Calculated properties

We ran r2SCAN on tetragonal Ga1 Mg1 Rh4 Sc2 (No. 123) and found that its bulk modulus B0 is 159 GPa.
When rhombohedral Mg1 Mn1 Ru2 (No. 166) (+1.5% biaxial strain in the (0001) plane) is calculated with BEEF-vdW, the electronic density of states near the Fermi level (within about 0.4 eV) is 1.094 states/eV per atom and the largest atomic spin magnetic moment is 2.512 μ_B.
When rhombohedral In1 S1 Y2 (No. 166) (on the lattice of Sc2InS) is calculated with PBEsol, the electronic density of states near the Fermi level (within about 0.2 eV) is 0.494 states/eV per atom, the orientationally averaged unscreened plasma frequency is 4.027 eV, the basal-plane Drude plasma energy ħω_p is 4.230 eV, the free-carrier plasma energy in the c direction is 3.590 eV, the directionally averaged resistivity–mean free path product is 16.71 10⁻¹⁶ Ω m² and the basal-plane resistivity scaling figure of merit (ρ0λ) is 15.45 10⁻¹⁶ Ω m².
When WC-type HfS (No. 187) is calculated with HSE06, intrinsic part, bands filled at 300 K, the spin Hall conductivity (HSE06) is -192 ħ/e S/cm and the SHC for spin along the spin-current direction (HSE06) is 180 ħ/e S/cm.
We ran PBEsol on rhombohedral In1 Sb1 Te2 (No. 166) and found that its ΔEf is -0.17 eV per atom.
We ran r2SCAN+rVV10 on triclinic C22H24Er2O16 (No. 2) and found that its C11 is 55.1 GPa, its C12 is 11.9 GPa, its C13 is 21.3 GPa, its C22 is 58.1 GPa, its C23 is 25.6 GPa and its C33 is 99.7 GPa.
When monoclinic Hf1 Ir6 Sc4 Ti1 (No. 12) (-0.5% biaxial strain in the (100) plane) is calculated with HSE06, the cell volume per atom is 16.3 Å³/atom.
When rhombohedral Cu2 Li1 Sr1 (No. 166) is calculated with PBEsol, the ΔEf is 0.00 eV per atom.
When the (131) surface of LaSnBi (Cmcm) is calculated with r2SCAN+rVV10, the E_surf is 0.90 J/m2.
We ran r2SCAN on orthorhombic As2 Ga1 K2 Li1 (No. 64) and found that its ΔEf is -0.72 eV per atom.
When Al5N2As3 (R3m) (at 3 GPa) is calculated with r2SCAN, the wavenumber of the lowest-lying optical phonon at the Brillouin zone centre (negative if imaginary) is 52.88 1/cm.
When cubic Se4 Ti2 Zn1 (No. 227) is calculated with r2SCAN, the interband ε2 at 0.5 eV is 14, the interband ε2 at 0.75 eV is 9.4, the interband ε2 at 1 eV is 6.8, the interband ε2 at 1.25 eV is 2.8, the interband ε2 at 1.5 eV is 1.1 and the interband ε2 at 2 eV is 3.1.